DFT results

HSE06 predicts that O5 Ta2 (C2) has a volume of the conventional unit cell (42 atoms) of 577.9 Å³ and a volume per atom of 13.76 Å³.

LDA predicts that Nb1 S2 (P6_3/mmc) has a volume of the unit cell of 105.0 Å³ and a number of atoms in the cell of 6.

PET-OMAD-S (machine-learned potential) gives Ga5PAs3Sb (R3m) a cell volume (hexagonal axes) of 697.6 Å³ and a number of formula units Z of 3.

PET-OMat-S (machine-learned potential) predicts that Cd2 Hg3 S3 Se2 (Cm) has a cell volume of 562.7 Å³ and a number of formula units Z of 2.

r²SCAN predicts that O4 Sn2 Ti1 (P4_2/mbc) has a unit cell volume of 431.8 Å³, a number of atoms in the cell of 28 and a volume per atom of 15.42 Å³.

r²SCAN predicts that In4P2AsSb (P3m1) has a volume of the conventional unit cell of 229.5 Å³, a number of formula units Z of 1 and a volume per atom of 28.68 Å³.

PBEsol predicts that Fe5 Ga1 Ir5 Ni1 (P1) (remark: not the ground state) has a unit cell volume of 150.3 Å³ and a number of formula units Z of 1.

optB88-vdW gives Hf1 Nb1 P2 (R3m) a unit cell volume (hexagonal axes, 12 atoms) of 207.6 Å³.

HSE06 predicts that As5 Ir5 Ta4 (I-4) has a unit cell volume (Z = 2) of 525.5 Å³.

r²SCAN+rVV10 predicts that Ac6 O12 W1 (R-3) has a conventional cell volume (hexagonal axes, 57 atoms) of 995.8 Å³.

LDA predicts that RuIr2Si2 (P-3m1) has a volume of the conventional unit cell of 68.96 Å³, a number of atoms in the cell of 5 and a volume per atom of 13.79 Å³.

SevenNet-l3i5 (machine-learned potential) gives AlPb2BiO6 (Fm-3m) a cell volume (Z = 4) of 531.3 Å³ and a volume per atom of 13.28 Å³.

CHGNet 0.3.0 (machine-learned potential) gives tetrataenite (NiFe) a cell volume of 22.38 Å³, a number of atoms in the cell of 2 and a volume per atom of 11.19 Å³.

HSE06 gives As2 Ba1 Rb2 (P6_3/mmc) a conventional cell volume of 393.3 Å³ and a number of formula units Z of 2.

r²SCAN predicts that V3Pd13 (Amm2) has a unit cell volume of 468.8 Å³, a number of formula units Z of 2 and a volume per atom of 14.65 Å³.

BEEF-vdW gives Al2 Rh1 (Cmcm) a unit cell volume of 172.6 Å³ and a number of atoms in the cell of 12.